Computed values

When CsRa₂BiO₅ (Immm) is calculated with r²SCAN, the minimum bismuth–oxygen bond distance d_min is 2.12 Å, the minimum radium–oxygen bond distance d_min is 2.70 Å and the minimum cesium–oxygen bond distance d_min is 3.34 Å.

When C₁₀H₁₀BrClN₂OS (P1̄) is calculated with r²SCAN+rVV10 shifted to the HSE06 gap, the photon energy hν at the 1 per micron onset of direct absorption is 3.38 eV, the theoretical offset of the absorption onset above the band gap is 0.08 eV, the photon energy hν at the 10 per micron onset of direct absorption is 3.45 eV, the coefficient of direct absorption for 589 nm light is 0.00 per μm and the ideal solar cell efficiency for a 0.5 μm thick absorber with direct absorption only is 1.8 %.

When Fe₂Pd₉Sn (P4/mmm) is calculated with r²SCAN, the magnetic polarization J is 0.58 T and the spin polarization ratio at the Fermi level is -25 %.

When Ce2AgAuSn2 (P3m1) is calculated with PBEsol+SOC, the net magnetic moment μ is 0.32 μB/atom.

We ran rev-vdW-DF2 on WNbSe₄ (P6̄m2) and found that its formation energy from the elements is -0.70 eV per atom.

When K₂TeO₄ (potassium tellurate) (Fddd) is calculated with r²SCAN, the principal component of the electric field gradient at the potassium site is -2.60 ×10²¹ V/m², the ηQ(K) is 0.66, the absolute value of eQV_zz/h at the potassium nucleus is 3.79 MHz, the highest zero-field quadrupole resonance frequency of the K nuclei is 2.03 MHz, the principal component of the electric field gradient at the tellurium site is -2.61 ×10²¹ V/m² and the ηQ(Te) is 0.98.

As measured, unstrained CuCrO2 (R-3m) has a band gap of 3.2 eV. We ran PBEsol+DMFT on CuCrO₂ (cuprous chromite) (P6₃/mmc) (biaxial ε∥ = -1.5%, (0001) plane) and found that its theoretical energy band gap is 1.85 eV.

When Ir₄Al (I4/m) is calculated with r²SCAN, the stiffness coefficient c16 is -35.4 GPa.